tetragonal ScPd5I2 (No. 139) | LDA | volume of the unit cell 313.8 Å³ | number of atoms in the cell 16
hexagonal GeTiO4 (No. 187) | LDA+U | volume of the unit cell (12 atoms) 272.5 Å³
NiAgCu5 (R3m) | PBEsol | volume of the unit cell (hexagonal axes) 252.7 Å³ | number of atoms in the cell 21
LiNiFeF6 (Cm) | PBE | volume of the unit cell 412.2 Å³ | number of atoms in the cell 36
hexagonal Zn2SSe (No. 186) | optB88-vdW | volume of the unit cell 177.4 Å³ | number of atoms in the cell 8
zinc-blende CdS (F-43m) | BLYP | volume of the unit cell 220.2 Å³ | number of atoms in the cell 8
orthorhombic GeSe2 (germanium diselenide) (No. 60) | MACE-MPA-0 (machine-learned potential) | volume of the unit cell 306.4 Å³ | number of formula units Z 4
cubic Zr3Ir (No. 223) | r2SCAN | volume of the unit cell 157.9 Å³ | number of formula units Z 2
cubic CdHg3S4 (No. 215) | PET-MAD-S 1.6 (machine-learned potential) | volume of the unit cell 207.7 Å³ | number of formula units Z 1
monoclinic Mn(HSO4)2·H2O (No. 14) | r2SCAN+U+rVV10 | volume of the unit cell 647.0 Å³ | number of formula units Z 4
cubic K3MoBr6 (No. 225) | MACE-MPA-0 (machine-learned potential) | volume of the unit cell 1488 Å³ | number of formula units Z 4
YMnSi (P4/nmm) | SevenNet-l3i5 (machine-learned potential) | volume of the unit cell (6 atoms) 110.4 Å³
cubic MgTe (magnesium telluride) (No. 216) | r2SCAN | volume of the unit cell (8 atoms) 270.3 Å³
monoclinic Ba2CeNbO6 (barium cerium niobate) (No. 12) | r2SCAN+U | volume of the unit cell 319.6 Å³ | number of formula units Z 2 | volume per atom 15.98 Å³
orthorhombic ZrTi2VSi4 (No. 25) | PBEsol | volume of the unit cell 119.9 Å³ | number of formula units Z 1
SbTeI (C2/m) | OFR2 | volume of the unit cell 422.0 Å³ | number of formula units Z 4
tetragonal WMoO6 (No. 103) | r2SCAN | volume of the unit cell 217.0 Å³ | number of atoms in the cell 16
trigonal NiCo2Ge2 (No. 156) | LDA | volume of the unit cell (5 atoms) 60.84 Å³
monoclinic Zr3Sn4Sb2 (No. 5) | r2SCAN | volume of the unit cell (Z = 2) 409.7 Å³
monoclinic K2CuAuBr6 (No. 4) | r2SCAN+rVV10 | volume of the unit cell (Z = 2) 573.4 Å³ | volume per atom 28.67 Å³
γ-CuI (F-43m) | r2SCAN+rVV10 | volume of the unit cell 213.9 Å³ | number of atoms in the cell 8
tetragonal Ta3Re2Au5 (No. 123) | r2SCAN | volume of the unit cell (Z = 1) 170.7 Å³
trigonal Cu2ScAlO4 (No. 164) | SevenNet-0 (machine-learned potential) | volume of the unit cell (8 atoms) 92.76 Å³
orthorhombic CaYSi2 (No. 59) | r2SCAN | volume of the unit cell (Z = 2) 180.7 Å³
monoclinic Mg10TlGa (No. 5) | r2SCAN | volume of the unit cell (24 atoms) 522.8 Å³
monoclinic C10H7N3S2 (No. 11) | r2SCAN+rVV10 | volume of the unit cell 496.3 Å³ | number of atoms in the cell 44 | volume per atom 11.28 Å³
monoclinic Y2SnSe5 (No. 12) | r2SCAN+rVV10 | volume of the unit cell (16 atoms) 388.0 Å³
GdMo2BeB5 (P63/mmc) | r2SCAN | volume of the unit cell (18 atoms) 178.4 Å³ | volume per atom 9.910 Å³
rhombohedral V2Mo2O11 (No. 166) | MACE-MPA-0+D3(BJ) (machine-learned potential) | volume of the unit cell (hexagonal axes) 688.4 Å³ | number of atoms in the cell 45 | volume per atom 15.30 Å³
cubic Lu4Pd3 (No. 220) | r2SCAN | volume of the unit cell (Z = 4) 622.7 Å³
trigonal LaMnSbO6 (No. 149) | LDA | volume of the unit cell (9 atoms) 116.3 Å³
monoclinic Ga4Al4Sb3As5 (No. 6) | PBEsol | volume of the unit cell 398.6 Å³ | number of formula units Z 1